Calculated properties

Te2Se (No. 186) was studied in GW (G0W0 from r2SCAN), where its computed minimum direct band gap equals 0.75 eV, its VBM quasiparticle weight Z equals 0.74, its Z factor at the conduction band edge equals 0.76, its computed band gap including spin-orbit coupling equals 0.34 eV and its computed direct gap E_g,dir with spin-orbit coupling included equals 0.41 eV.

GaAl2P3 (Cc) was studied in r2SCAN (remark: signs depend on the cell's orientation), where its d33 (SHG) equals -27.9 pm/V, its d12 (SHG) equals -19.1 pm/V, its d11 (SHG) equals 19.0 pm/V, its d32 (SHG) equals 13.5 pm/V, its d31 (SHG) equals 13.5 pm/V and its d13 (SHG) equals 0.04 pm/V.